Q: What does DFT-r2SCAN give for MnIrNiAl in Pmmm (remark: doubtful: it relaxed to a cell whose proportions differ from the given one's by over 8%)?
A: The volume of the unit cell is 52.25 Å³ and the number of formula units Z is 1.

Task: estimate the r²SCAN+rVV10 result for Cr3Mo5 in Im-3m.
Answer: unit-cell volume 224.6 Å³ and number of atoms in the cell 16

Task: estimate the r²SCAN+D3(BJ) result for Pt5PdS12 in C2/m.
Answer: unit cell volume 686.8 Å³, number of formula units Z 2 and volume per atom 19.08 Å³

Q: What does DFT-r2SCAN give for cubic hafnium(IV) nitride?
A: The unit cell volume is 301.8 Å³ and the number of formula units Z is 4.

Q: What does DFT-PBEsol give for AgCuNiSnTe4 in I-4?
A: The conventional cell volume (Z = 2) is 443.8 Å³.

Task: estimate the DFT-r2SCAN result for Rh2AuZn3 in P4/mmm.
Answer: volume of the conventional unit cell 84.06 Å³ and number of atoms in the cell 6

Task: estimate the revPBE+D3 result for β-uranium(VI) oxide in P21, no. 4.
Answer: unit-cell volume (40 atoms) 621.2 Å³

Task: estimate the DFT-HSE06 result for Ag2In2TeSe3 in C2.
Answer: unit cell volume (16 atoms) 475.0 Å³

Q: What does DFT-r2SCAN give for SrZrCl6 (strontium zirconium chloride) in P-31c, no. 163?
A: The conventional cell volume is 526.9 Å³ and the number of formula units Z is 2.

Q: What does r²SCAN+SOC give for SrCaSe6 (strontium calcium selenide) in P-4, no. 81?
A: The unit cell volume is 202.1 Å³ and the number of formula units Z is 1.

Q: What does DFT-r2SCAN give for Sc2HfFe5Co intermetallic in R-3m, no. 166?
A: The unit cell volume (hexagonal axes, Z = 6) is 782.5 Å³.

Q: What does revPBE give for MgSnSSe in R3m, no. 160?
A: The volume of the unit cell (hexagonal axes, 12 atoms) is 283.8 Å³.

Task: estimate the DFT-r2SCAN result for Sr2CuMnO3S in P4/nmm, no. 129.
Answer: cell volume V (Z = 2) 234.9 Å³ and volume per atom 14.68 Å³

Q: What does DFT-r2SCAN give for Sc2Zn3 intermetallic in I4/mmm, no. 139?
A: The unit cell volume (10 atoms) is 175.7 Å³.

Task: estimate the MACE-MPA-0 (machine-learned potential) result for ZnGeO3 (zinc metagermanate) in Cm, no. 8.
Answer: unit cell volume 228.5 Å³ and number of atoms in the cell 20

Task: estimate the r²SCAN+rVV10 result for BaLa3Ga4 in Pmmm.
Answer: unit-cell volume (Z = 1) 239.4 Å³ and volume per atom 29.92 Å³

Q: What does BEEF-vdW give for SrPr4Pt5 intermetallic in Cmcm, no. 63?
A: The volume of the unit cell (40 atoms) is 1030 Å³.

Task: estimate the DFT-r2SCAN result for BaSrTiSnO6 in Pmm2, no. 25.
Answer: cell volume V (10 atoms) 131.4 Å³

Task: estimate the DFT-HSE06 result for antiferroelectric sodium cyanide in Pmmn, no. 59.
Answer: unit-cell volume (Z = 2) 97.12 Å³

Task: estimate the DFT-PBEsol result for Mn3ReO6 (manganese rhenium oxide) in P21/c, no. 14 (remark: not the ground state; doubtful).
Answer: cell volume (20 atoms) 197.3 Å³ and volume per atom 9.864 Å³

Q: What does DFT-r2SCAN give for Sc5SbSe4 in Immm, no. 71?
A: The conventional cell volume is 428.0 Å³ and the number of atoms in the cell is 20.

Task: estimate the BLYP result for Au2AgZn intermetallic in P4/mmm, no. 123.
Answer: unit-cell volume (4 atoms) 72.79 Å³

Task: estimate the PBE+U result for LiV5Cu6O12 (lithium vanadium copper oxide) in C2, no. 5.
Answer: unit-cell volume 507.8 Å³ and number of formula units Z 2

Q: What does PET-OMAD-S (machine-learned potential) give for tetragonal cesium superoxide?
A: The volume of the conventional unit cell (Z = 2) is 132.7 Å³.

Task: estimate the PET-OMat-S (machine-learned potential) result for Zr4CoGa intermetallic in P4/mcc, no. 124.
Answer: unit cell volume (Z = 2) 233.5 Å³ and volume per atom 19.46 Å³

Task: estimate the MACE-MPA-0 (machine-learned potential) result for Ni2MnGa in I4/mmm.
Answer: volume of the unit cell (Z = 2) 97.44 Å³

Q: What does PET-OMat-S+D3(BJ) (machine-learned potential) give for Ga4TeSe2S in P3m1?
A: The cell volume is 200.7 Å³ and the number of formula units Z is 1.

Task: estimate the DFT-r2SCAN result for Sc3MgC (scandium magnesium carbide) in C2/m, no. 12.
Answer: conventional cell volume (20 atoms) 401.8 Å³ and volume per atom 20.09 Å³

Q: What does DFT-r2SCAN give for CsC2O2 in C2/m?
A: The unit cell volume is 377.0 Å³ and the number of formula units Z is 4.

Q: What does DFT-r2SCAN give for K2AlNbO5 (potassium aluminum niobium oxide) in P63/mmc, no. 194?
A: The unit-cell volume is 518.4 Å³ and the number of atoms in the cell is 36.

Task: estimate the DFT-r2SCAN result for chalcopyrite magnesium germanium phosphide.
Answer: cell volume V 352.9 Å³ and number of formula units Z 4

Q: What does GFN1-xTB (tight binding) give for InGa2AlP4 in P-42m?
A: The cell volume (8 atoms) is 182.9 Å³.